{"formula": "monoclinic Cr2MnSe3S", "sg": "#8", "xc": "r²SCAN", "largest spin moment within a sphere [μB]": 4.20}
{"formula": "monoclinic Rh2NiSe4", "sg": "#12", "xc": "r²SCAN", "largest spin moment within a sphere [μB]": 1.06}
{"formula": "rhombohedral Zr3CrS8", "sg": "#166", "xc": "r²SCAN+rVV10", "largest spin moment within a sphere [μB]": 2.61}
{"formula": "orthorhombic MnCsN2", "sg": "#64", "xc": "r²SCAN", "largest spin moment within a sphere [μB]": 1.10}
{"formula": "burnsite (KCu7CdO8Se2Cl9)", "xc": "r²SCAN+U", "largest spin moment within a sphere [μB]": 0.69, "best other order less best altermagnet [meV per magnetic atom]": -2.2}
{"formula": "orthorhombic Rh3InO6", "sg": "#65", "xc": "r²SCAN", "largest spin moment within a sphere [μB]": 0.62}
{"formula": "orthorhombic CoGeOSe", "sg": "#29", "xc": "r²SCAN", "largest spin moment within a sphere [μB]": 2.22, "best other order less best altermagnet [meV per magnetic atom]": -17}
{"formula": "tetragonal Np2AgLiO2Te2", "sg": "#115", "xc": "r²SCAN", "largest spin moment within a sphere [μB]": 3.37}
{"formula": "monoclinic PaYCs2Se4", "sg": "#10", "xc": "r²SCAN+rVV10", "largest spin moment within a sphere [μB]": 1.35}
{"formula": "hexagonal Bi3Y2La3", "sg": "#193", "xc": "r²SCAN+rVV10", "largest spin moment within a sphere [μB]": 0.36}
{"formula": "V2Pd2Pt", "sg": "Cmmm", "xc": "r²SCAN", "largest spin moment within a sphere [μB]": 1.24}
{"formula": "triclinic TaLi8O6", "sg": "#2", "xc": "r²SCAN", "largest spin moment within a sphere [μB]": 0.37}
{"formula": "monoclinic NpPb2Tl3Se6", "sg": "#12", "xc": "r²SCAN+rVV10", "largest spin moment within a sphere [μB]": 2.77}
{"formula": "monoclinic SnFeHf3", "sg": "#11", "xc": "r²SCAN", "largest spin moment within a sphere [μB]": 1.44}
{"formula": "tetragonal Fe4Ta4Si7", "sg": "#139", "xc": "r²SCAN", "largest spin moment within a sphere [μB]": 1.58, "mean spin splitting in the top 1 eV of filled states [eV]": 0.051, "mean spin splitting in the bottom 1 eV of empty states [eV]": 0.054, "largest spin polarisation of a current [%]": 5, "best other order less best altermagnet [meV per magnetic atom]": 7.4}
{"formula": "monoclinic MnH2Se2O8", "sg": "#14", "xc": "r²SCAN+U", "largest spin moment within a sphere [μB]": 4.24, "best other order less best altermagnet [meV per magnetic atom]": -4.5}
{"formula": "RaNp(PO4)2", "sg": "C2/c", "xc": "r²SCAN+U", "largest spin moment within a sphere [μB]": 2.68}
{"formula": "tetragonal CoLaAs2", "sg": "#129", "xc": "r²SCAN", "largest spin moment within a sphere [μB]": 1.11}
{"formula": "KPbCo2Br8", "sg": "R-3", "xc": "r²SCAN+U+rVV10", "largest spin moment within a sphere [μB]": 2.58}
{"formula": "hexagonal CoTi6As2", "sg": "#189", "xc": "r²SCAN", "largest spin moment within a sphere [μB]": 0.38}
{"formula": "tetragonal NiZr4Si", "sg": "#124", "xc": "r²SCAN", "largest spin moment within a sphere [μB]": 0.11}
{"formula": "monoclinic FeY3Ge3", "sg": "#12", "xc": "r²SCAN", "largest spin moment within a sphere [μB]": 2.59}
{"formula": "UO2I", "sg": "Cmcm", "xc": "r²SCAN+rVV10", "largest spin moment within a sphere [μB]": 0.87}
{"formula": "CoRu4Al5", "sg": "P4/mmm", "xc": "r²SCAN", "largest spin moment within a sphere [μB]": 0.73}